PET-OMat-S (machine-learned potential) gives RbMgBi (space group P4/nmm) a cell volume V of 223.2 Å³ and a number of atoms in the cell of 6.
PBEsol predicts that monoclinic SrSiF (space group C2/m) has a cell volume V (Z = 4) of 236.5 Å³ and a volume per atom of 19.70 Å³.